hexagonal MnRhGe (space group P63/mmc) | r2SCAN | interband contribution to ε2 at 3 eV 10 | interband contribution to ε2 at 5 eV 9.0
trigonal Dy2O2(CN2) (space group P-3m1) | r2SCAN | rms displacement of Dy along c at 298 K 0.067 Å | rms displacement of Dy perpendicular to c at 298 K 0.069 Å | rms displacement of C along c at 298 K 0.073 Å | rms displacement of C perpendicular to c at 298 K 0.088 Å | rms displacement of O along c at 298 K 0.079 Å | rms displacement of O perpendicular to c at 298 K 0.078 Å
tetragonal Ni7Pt4Te (space group P4/mmm) | r2SCAN | modulus of rigidity 76 GPa | modulus of elasticity in tension 201 GPa
Fe4CoIr5 (space group Pmmm) | r2SCAN | theoretical band-gap energy (incl. SOC) 0.00 eV
C4H16CaCl2N8O4 (space group P21/c) | r²SCAN+rVV10 | occupation n_2p per C atom 1.6 | normalized first moment of the occupied C 2p projected density of states about the VBM -5.83 eV | occupation n_2p per O atom 4.8 | normalized first moment of the occupied O 2p projected density of states about the VBM -2.65 eV | occupation n_2p per N atom 4.2 | normalized first moment of the occupied N 2p projected density of states about the VBM -4.77 eV
tetragonal Bi2Cu2O2SeS (space group P4mm), conduction electrons | HSE06+SOC | thermopower at 300 K for a doping level of 1e+18 cm⁻³ -343 uV/K | thermopower at 300 K for a doping level of 1e+19 cm⁻³ -166 uV/K | thermopower at 300 K for a doping level of 1e+20 cm⁻³ -74 uV/K
TiTaRe2 (space group P4/mmm), (001) surface | r2SCAN | E_surf 3.7 J/m^2
NiRuP6 (space group C2/m) | r2SCAN | shortest P–P distance 2.24 Å | shortest Ni–P bond length 2.28 Å | shortest Ru–P bond length 2.31 Å
hexagonal LaMn2Ni3 (space group P6/mmm) | r²SCAN+SOC | Ni orbital magnetic moment (spin quantization axis along c) 0.034 μB | Ni orbital moment for magnetization along the a axis 0.032 μB
monoclinic K2Na2Gd4Nb2O13 (space group C2/c) | r²SCAN and HSE06 | electronic part of the relative permittivity (εel) 3.38 | lattice contribution to the permittivity ε_latt 9.25 | n 1.84 | optical birefringence 0.036 | sub-bandgap reflectance 0.087 | optical polarizability 35.7 Å³ per formula unit
(010)-oriented monoclinic HfTa2MoC4 surface (space group C2/m), 4.7 Å thick film | r2SCAN | E_vac − EF 4.0 eV
orthorhombic KSO2Br (space group Pmmn) | r²SCAN+rVV10 shifted to the HSE06 gap | refractive index na at 589 nm 3.12 | refractive index at 589 nm for light polarized along b 1.79 | refractive index at 589 nm for light polarized along c 1.76